Q: What does r2SCAN+rVV10 give for BeSe(110) with an YH2(110) overlayer?
A: The shortest nearest-neighbor distance across the interface is 1.48 Å and the interface dipole is -2.25 eV.